Calculated properties

formula & space group & functional & remark & result \\
\hline
Mg2Zr3TiC2 & P3m1 & r2SCAN meta-GGA & the magnetic order is undecided & net magnetic moment 0.39 μB per formula unit \\
LuBi2S4Cl & No. 12 & r2SCAN meta-GGA & - & net moment m per formula unit 0.00 μB \\
CoPd3 & No. 123 & GGA-PBEsol & - & net magnetic moment 2.83 μB/formula unit \\
MgPd2In & No. 225 & GGA-PBE & - & net moment 0.00 μB/formula unit \\
AgZn2BO4 & I-42m & r2SCANh & - & magnetic moment per formula unit 0.00 μB \\
Ra2Fe2OSe2F2 & No. 139 & r2SCAN meta-GGA & - & magnetic moment per formula unit 0.00 μB \\
hexagonal FeInO3 & - & r2SCAN+U & - & total magnetic moment per formula unit 0.00 μB \\
lutetium oxychloride (LuOCl) & No. 166 & optB86b-vdW & - & total spin moment per formula unit 0.00 μB \\
LiSrN & Pnma & r2SCAN meta-GGA & - & total spin moment per formula unit 0.00 μB \\
YFeAl5 & No. 123 & r2SCAN meta-GGA & - & total magnetic moment 0.00 μB per formula unit \\
Cu6TaNbTe8 & No. 216 & r2SCAN meta-GGA & - & total magnetic moment 0.00 μB per formula unit \\
sodium zinc orthosilicate (Na2ZnSiO4) & No. 7 & r2SCAN meta-GGA & - & magnetic moment 0.00 μB/formula unit \\
La5Al9 & No. 166 & r2SCAN meta-GGA & the magnetic order is undecided & net moment 0.64 μB/formula unit \\
ScMnB2 & No. 62 & r2SCAN meta-GGA & - & magnetic moment 0.00 μB/formula unit \\
strontium pyroniobate (Sr2Nb2O7) & No. 74 & r2SCAN meta-GGA & - & total spin moment 0.00 μB per formula unit \\
GeIrO3 & No. 148 & r2SCAN meta-GGA & the magnetic order is undecided & total spin moment per formula unit 1.0 μB \\